Simulation summary

Calculations on A15 Ti3Ir in Pm-3n with HSEsol yield a formation energy of -0.6 eV per atom.
Calculations on Ti4MoWAl6 in C2/m (-0.8% uniaxial strain along [010]) with DFT-PBEsol yield a density of states within about 0.4 eV of the Fermi level of 0.620 states/eV per atom, an energy relative to the unstrained cell of 0.557 meV/atom and a uniaxial stress, positive in tension of -1.133 GPa.
With r2SCAN+rVV10, we obtain for BiTeI in P3m1 (at 300 K) a frequency below which heat is carried in 100 nm grains (50%) of 36 cm-1 and a frequency below which heat is carried in 100 nm grains (90%) of 111 cm-1.
With DFT-r2SCAN, we obtain for tetragonal Rh9CrNb2 in P4/mmm a largest spin moment within a sphere of 2.67 μB.
Calculations on orthorhombic ZnK2SiO4 in Pca2_1 with DFT-r2SCAN yield a r2SCAN gap without the coupling of 4.32 eV.
Calculations on rhombohedral Al4BP5 in R3m with DFT-r2SCAN yield a lowest optical phonon at the zone centre (negative if imaginary) of 78.19 cm⁻¹.
Calculations on trigonal NiCeTlF6 in P-31c with r2SCAN+U yield a magnetic moment of 0.3 μB per atom.
With r2SCAN+rVV10, we obtain for CsKCeBr6 in P-31c an energy above hull of 70 meV/atom, a cohesive energy of 3.54 eV/atom and a density of 3.42 g/cm³.
Calculations on tetragonal Ru2LaGeP in I4mm with HISS+SOC yield a calculated band gap of 0.0 eV.
Calculations on BeZnSi2As4 in I-42m with Boltzmann equation in the hybrid HSE06 yield a share of the lattice thermal conductivity that is tunnelling between modes at 300 K by the Boltzmann equation in HSE06 of 0.00 %, a ratio of the best direction's lattice thermal conductivity to the worst's at 300 K by the Boltzmann equation in HSE06 of 1.25, a lattice thermal conductivity in its worst direction at 300 K by the Boltzmann equation in HSE06 of 36.56 W/(m K), a mean width of the phonons, as a share of their frequency, at 300 K by the Boltzmann equation in HSE06 of 0.30 % and a mean lattice thermal conductivity in HSE06 at 300 K of 42.55 W/(m K).
Calculations on tetragonal CuUAsN in P4/nmm with DFT-r2SCAN yield a permittivity at 633 nm (ε1) of 2.7 and a permittivity at 633 nm (ε2) of 25.
Calculations on trigonal MoTaSi2C4 in P3m1 (at p = 6 GPa) with DFT-HSE06 yield a density of states within about 0.2 eV of the Fermi level of 0.277 states/eV per atom.